Calculated properties

Task: estimate the rev-vdW-DF2 result for hexagonal GaBN2 (space group #187) (remark: doubtful).
Answer: directionally averaged hole effective mass (harmonic mean) 0.507 m₀

Task: estimate the r2SCAN+U result for Li4NiRuO6 (space group C2).
Answer: ΔH_f -1.76 eV/atom

Task: estimate the HSE06 result for rhombohedral AgVF6 (space group #148).
Answer: calculated electronic band gap 2.21 eV

Q: What does PBEsol give for rhombohedral Ca2AuO2I (space group #166) (+1.5% biaxial strain in the (10-10) plane, other dimensions held)?
A: The calculated smallest direct gap is 2.648 eV.